crystal & space group & theory & result \\
\hline
hexagonal GePd$_{2}$ & P$\bar{6}$2m, no. 189 & PET-OMAD-S (machine-learned potential) & cell volume (9 atoms) 132.2 Å³ \\
Br$_{5}$IRb$_{2}$U & Cm, no. 8 & r²SCAN+U & unit cell volume (18 atoms) 718.4 Å³; volume per atom 39.91 Å³ \\